Computed values

Formula & Symmetry & System & Method & Remark & Result \\
\hline
PtK$_6$F$_{12}$ & R$\bar{3}$ & - & HSE06 hybrid DFT & - & sizes of the largest moments within atomic spheres (F) 0.34 μB \\
Ru$_2$MoNb$_5$ & I4/mmm & - & r2SCAN meta-GGA & - & states at the Fermi level per eV per atom of its element (Nb 4d) 0.45; states at the Fermi level per eV per atom of its element (Mo 4d) 0.70; states at the Fermi level per eV per atom of its element (Ru 4d) 0.42 \\
MgBiIO$_6$ & P312 & absolute temperature 300 K & r2SCAN meta-GGA & - & lattice thermal conductivity within one 100 nm grain (a) 3.6 W/(m K); lattice thermal conductivity within one 100 nm grain (b) 3.6 W/(m K); lattice thermal conductivity within one 100 nm grain (c) 3.5 W/(m K) \\
amorphous Ta$_{0.59}$Nb$_{0.41}$O$_x$ & - & - & r2SCAN+rVV10 & a learned potential made the glass & harmonic heat capacity (100 K) 0.151 J/(g K); harmonic heat capacity (150 K) 0.223 J/(g K); harmonic heat capacity (200 K) 0.277 J/(g K); harmonic heat capacity (250 K) 0.318 J/(g K); harmonic heat capacity (300 K) 0.349 J/(g K); harmonic heat capacity (400 K) 0.391 J/(g K) \\
Li2Mg3Pt2Ga & P-4m2 & - & r2SCAN meta-GGA & - & interband ε2 (3 eV) 4.2; interband ε2 (5 eV) 5.4 \\
β′-arsenic(III) telluride & P2$_1$/m & - & r2SCAN + SOC & The undoped crystal's own electrons and holes change the coefficient by 10 μV/K or more up to 10¹⁹ per cm³ at 600 K and up to 10²⁰ at 900 K, and the second set's often at heavier doping and lower temperature too. Those values, of which some even have their sign reversed, hang on the gap, and on giving electrons and holes the same relaxation time. r2SCAN usually makes a gap too narrow. In the DFT code and without spin-orbit coupling, HSE06 gives these bands a gap of 0.62 eV & undoped conductivity over relaxation time (best conducting, 300 K) 0.015 ×10¹⁸ per Ω m s; undoped conductivity over relaxation time (best conducting, 600 K) 0.73 ×10¹⁸ per Ω m s; undoped conductivity over relaxation time (best conducting, 900 K) 3.5 ×10¹⁸ per Ω m s; undoped conductivity over relaxation time (second, 300 K) 0.011 ×10¹⁸ per Ω m s; undoped conductivity over relaxation time (second, 600 K) 0.53 ×10¹⁸ per Ω m s; undoped conductivity over relaxation time (second, 900 K) 2.6 ×10¹⁸ per Ω m s \\
Y$_2$SSeH$_2$ & P$\bar{3}$m1 & - & HISS+SOC & - & theoretical smallest direct gap 3.258 eV \\
Ni$_2$SrSb$_2$ & P4/nmm & Mössbauer signal from 121Sb nuclei & r2SCAN meta-GGA & - & mean isomer shift against InSb 0.97 mm/s \\
C$_{3}$Hf$_{2}$N$_{11}$Si$_{8}$YYb & P1, no. 1 & - & HSE06 hybrid DFT & - & theoretical least direct gap 2.42 eV \\
YSiTe$_3$ & P$\bar{3}$1m & two-dimensional crystal, 2-layer-thick film & rVV10 & - & cleavage energy 0.3 J/m2 \\
SnNi$_5$Sc$_{12}$ & Immm & - & r2SCAN meta-GGA & - & plasma frequency 1.69 eV; rms Fermi velocity 1.54 ×10⁵ m/s; resistivity times mean free path 30.0 ×10⁻¹⁶ Ω m²; lowest plasma frequency 1.43 eV; highest plasma frequency 1.98 eV; resistivity times mean free path along best axis 25.1 ×10⁻¹⁶ Ω m² \\
Ba4SrTe5 & R-3m & at 300 K & r2SCAN+rVV10 & - & lattice thermal conductivity 6.1 W/(m K); isotopically pure lattice thermal conductivity 6.2 W/(m K); lattice thermal conductivity in 100 nm grains 4.4 W/(m K); lattice thermal diffusivity 6.2 mm²/s; isochoric heat capacity 0.97 MJ/(m³ K); heat capacity weighted anharmonic linewidth percent of frequency 0.88 \\
F-43m LiZnN(110) on Cc BiScO3(010) & - & - & r2SCAN+rVV10 & - & work of separation 1.39 J/m²; shortest distance across 1.73 Å \\
CsBaVS4 & Pnma & at 300 K & r2SCAN+rVV10 & - & lattice thermal conductivity 0.57 W/(m K); isotopically pure lattice thermal conductivity 0.57 W/(m K); lattice thermal conductivity in 100 nm grains 0.50 W/(m K); lattice thermal diffusivity 0.44 mm²/s; isochoric heat capacity 1.30 MJ/(m³ K); heat capacity weighted anharmonic linewidth percent of frequency 4.0 \\
HfCrPtO$_6$ & P4$_2$nm & - & r2SCAN meta-GGA & - & magnetisation 0.24 T \\
Cd$_5$Au$_3$ & I4/mcm & - & r2SCAN meta-GGA & - & interband ε2 (3 eV) 6.3; interband ε2 (5 eV) 2.4 \\
ZnPt$_8$Ni$_2$ & C2/m & - & r2SCAN meta-GGA & - & field gradient Vzz (Ni) 4.33 ×10²¹ V/m²; field gradient's asymmetry (Ni) 0.38; quadrupole coupling size (Ni) 16.9 MHz; highest NQR line (Ni) 8.67 MHz; field gradient Vzz (Zn) -1.21 ×10²¹ V/m²; field gradient's asymmetry (Zn) 0.66 \\
RuNiAgF$_6$ & P$\bar{3}$1c & - & r2SCAN+U & - & mean phonon frequency (Ag) 87 cm-1; mean phonon frequency (Ni) 222 cm-1; mean phonon frequency (Ru) 241 cm-1; mean phonon frequency (F) 296 cm-1 \\
tetragonal Si$_3$Ge(110) [diamond structure (100)] grown on tetragonal HfO$_2$(001) & - & - & r2SCAN+rVV10 & - & shortest distance across 1.69 Å; interface dipole 0.195 eV \\
AuNi$_4$La$_2$As$_3$ & P$\bar{4}$m2 & - & r2SCAN meta-GGA & - & states at the Fermi level 0.48 per eV per atom \\
Zn$_2$RhNb & Pmmn & - & r2SCAN meta-GGA & - & formation energy -0.3 eV/atom \\
NaSbP$_2$O$_8$ & C2/m & - & r2SCAN meta-GGA & - & energy above hull 9 meV/atom; cohesive energy 4.89 eV/atom; density 3.61 g/cm³; formation energy with spin-orbit coupling -2.122 eV/atom \\
rubidium hexafluoroiridate(V) (RbIrF$_6$) & R$\bar{3}$m & - & SCAN+rVV10 & - & net magnetic moment 0.0 μB/atom \\
Cs$_2$SiAs$_2$ & Ibam & - & r2SCAN+rVV10 & - & electron density of states mass 2.5 m_e; effective density of conduction states at 300 K 9.9e+19 per cm³; distance to the next conduction band 0.00 eV; hole mass 0.81 m_e; hole density of states mass 0.90 m_e; effective density of valence states at 300 K 2.2e+19 per cm³ \\